{"compound": "intermetallic Ti2Ga", "space_group": "P6_3/mmc, #194", "method": "MS2", "spin contribution to the Ti magnetic moment [μ_B]": 0.00}
{"compound": "L10 TiRh", "method": "OFR2", "spin contribution to the Ti magnetic moment [μ_B]": 0.00}